DFT-PBEsol predicts that trigonal InAlPSb (space group P3m1) has a conventional cell volume of 110.5 Å³ and a number of formula units Z of 1. rVV10 gives monoclinic ScHf3Te8 (space group C2/m) a conventional cell volume of 772.2 Å³ and a number of atoms in the cell of 24. DFT (r2SCAN) predicts that V4Rh4Co (space group I4/mmm) has a unit cell volume of 235.7 Å³, a number of atoms in the cell of 18 and a volume per atom of 13.09 Å³. r²SCAN+U+rVV10 predicts that CuReO4 (space group I41/a) has a volume of the unit cell (Z = 4) of 309.6 Å³. MS-B86bl predicts that monoclinic CaCdBi2S4Br2 (space group C2/m) has a volume of the conventional unit cell of 554.7 Å³ and a number of formula units Z of 2. DFT-PBE predicts that Zn4SnSiO8 (space group F-43m) has a cell volume V of 621.6 Å³ and a number of formula units Z of 4. r²SCAN+SOC predicts that La2C2N4ClF (space group Pm) has a conventional cell volume (Z = 1) of 153.2 Å³. PET-OMat-S (machine-learned potential) predicts that monoclinic Sn2Pb3Si3 (space group Pm) (remark: doubtful: it relaxed to a cell whose proportions differ from the given one's by over 8%) has a cell volume of 253.9 Å³ and a number of atoms in the cell of 8. DFT-PBEsol predicts that hexagonal LiNbS2 (space group P-6m2) has a volume of the unit cell of 250.3 Å³ and a number of formula units Z of 4. hybrid DFT (HSE06) predicts that monoclinic CsRbAuF6 (space group Cm) has a volume of the unit cell (Z = 2) of 344.0 Å³. DFT (r2SCAN) predicts that TaMnFeGe (space group F-43m) has a cell volume V of 202.6 Å³ and a number of formula units Z of 4. hybrid DFT (HSE06) gives orthorhombic W3Nb (space group Pmm2) a conventional cell volume of 132.2 Å³ and a number of atoms in the cell of 8. DFT (r2SCAN) gives monoclinic Pb3O2Br2 (space group C2/m) a volume of the unit cell (Z = 2) of 365.4 Å³. r²SCAN+rVV10 gives orthorhombic CsI2Cl (space group Pnma) a unit cell volume of 649.6 Å³ and a number of formula units Z of 4. SevenNet-0 (machine-learned potential) predicts that NbRu2Al (space group P4/mmm) has a cell volume V (4 atoms) of 59.20 Å³. optB88-vdW gives Si2S3Se (space group P1) a cell volume V (6 atoms) of 148.8 Å³.